{"compound": "tetragonal AgAlGeO₄", "space_group": "I4̄", "system": "-1.2% biaxial strain in the (001) plane", "method": "DFT (PBEsol)", "hole mass (harmonic mean over directions) [m_e]": 2.939, "energy relative to the unstrained cell [meV/atom]": 1.141, "mean in-plane stress, positive in tension [GPa]": -0.949}